First-principles data

MnFe7 (space group Fm-3m) by r2SCAN+DMFT at 600 K with a fixed double counting, paramagnetic -> DMFT spectral gap in the paramagnetic state 0.0 eV, largest single-axis instantaneous local moment from dynamical mean-field theory 2.91 μ_B, local magnetic moment at long times in dynamical mean-field theory 2.22 μ_B
Ni2Pd3 (space group I4/mmm) by PBEsol+DMFT at 600 K with a fixed double counting, paramagnetic -> DMFT spectral gap in the paramagnetic state 0.0 eV, DMFT quasiparticle mass enhancement m*/mb 1.92, linear specific-heat coefficient γ (DMFT, per f.u.) 62.4 mJ/(mol K²), largest single-axis instantaneous local moment from dynamical mean-field theory 1.08 μ_B, largest long-time local moment (z component, paramagnetic DMFT) 0.51 μ_B
GdFeSb3 (space group Pbcm) by r2SCAN+DMFT at 600 K with a fixed double counting, paramagnetic -> DMFT spectral gap in the paramagnetic state 0.0 eV, largest single-axis instantaneous local moment from dynamical mean-field theory 1.86 μ_B, largest long-time local moment (z component, paramagnetic DMFT) 0.68 μ_B
Co9Ge4B2 (space group I-42m), double counting: fixed, kelvin: 600 by r2SCAN+DMFT at 600 K with a fixed double counting, paramagnetic -> DMFT spectral gap in the paramagnetic state 0.0 eV, DMFT quasiparticle mass enhancement m*/mb 1.49
Mn2NbSi (space group Fm-3m), double counting: fixed, bands: r2scan, kelvin: 600 by r2SCAN+DMFT at 600 K with a fixed double counting, paramagnetic -> DMFT spectral gap in the paramagnetic state 0.0 eV, DMFT quasiparticle mass enhancement m*/mb 1.46, linear specific-heat coefficient γ (DMFT, per f.u.) 16.8 mJ/(mol K²), largest long-time local moment (z component, paramagnetic DMFT) 0.41 μ_B, largest single-axis instantaneous local moment from dynamical mean-field theory 1.82 μ_B
Co2PdPtGe2 (space group P4mm) by r2SCAN+DMFT at 600 K with a fixed double counting, paramagnetic -> DMFT spectral gap in the paramagnetic state 0.0 eV, largest single-axis instantaneous local moment from dynamical mean-field theory 1.43 μ_B, largest long-time local moment (z component, paramagnetic DMFT) 0.42 μ_B
TiNb4Te2Se6 (space group P63/mmc), double counting: fixed, kelvin: 600 by PBEsol+DMFT at 600 K with a fixed double counting, paramagnetic -> DMFT spectral gap in the paramagnetic state 0.0 eV, DMFT quasiparticle mass enhancement m*/mb 2.10, linear specific-heat coefficient γ (DMFT, per f.u.) 22.6 mJ/(mol K²), largest long-time local moment (z component, paramagnetic DMFT) 0.82 μ_B, largest single-axis instantaneous local moment from dynamical mean-field theory 1.72 μ_B
Ti2V (space group P-3m1) by PBEsol+DMFT at 600 K with a fixed double counting, paramagnetic -> DMFT spectral gap in the paramagnetic state 0.0 eV, DMFT quasiparticle mass enhancement m*/mb 1.61, linear specific-heat coefficient γ (DMFT, per f.u.) 28.5 mJ/(mol K²), largest single-axis instantaneous local moment from dynamical mean-field theory 2.19 μ_B, largest long-time local moment (z component, paramagnetic DMFT) 1.06 μ_B
Nb3V2Te4 (space group P2/m), double counting: fixed, bands: r2scan, kelvin: 600 by r2SCAN+DMFT at 600 K with a fixed double counting, paramagnetic -> DMFT spectral gap in the paramagnetic state 0.0 eV, DMFT quasiparticle mass enhancement m*/mb 1.24, linear specific-heat coefficient γ (DMFT, per f.u.) 11.6 mJ/(mol K²), largest long-time local moment (z component, paramagnetic DMFT) 0.23 μ_B, largest single-axis instantaneous local moment from dynamical mean-field theory 1.90 μ_B
Co6RhPt (space group P4/mmm) by PBEsol+DMFT at 600 K with a fixed double counting, paramagnetic -> DMFT spectral gap in the paramagnetic state 0.0 eV, DMFT quasiparticle mass enhancement m*/mb 2.30, linear specific-heat coefficient γ (DMFT, per f.u.) 114.3 mJ/(mol K²), largest single-axis instantaneous local moment from dynamical mean-field theory 1.70 μ_B, largest long-time local moment (z component, paramagnetic DMFT) 0.95 μ_B
Co6Al19 (space group C2/m) by PBEsol+DMFT at 600 K with a fixed double counting, paramagnetic -> DMFT spectral gap in the paramagnetic state 0.0 eV, DMFT quasiparticle mass enhancement m*/mb 1.13, linear specific-heat coefficient γ (DMFT, per f.u.) 18.9 mJ/(mol K²), largest single-axis instantaneous local moment from dynamical mean-field theory 1.33 μ_B, largest long-time local moment (z component, paramagnetic DMFT) 0.06 μ_B
HfMnP (space group Pnma), j: 0.9, double counting: fixed, bands: pbesol, kelvin: 600 by PBEsol+DMFT at 600 K with J = 0.9 eV and a fixed double counting, paramagnetic -> DMFT spectral gap in the paramagnetic state 0.0 eV, largest long-time local moment (z component, paramagnetic DMFT) 2.14 μ_B, largest single-axis instantaneous local moment from dynamical mean-field theory 2.75 μ_B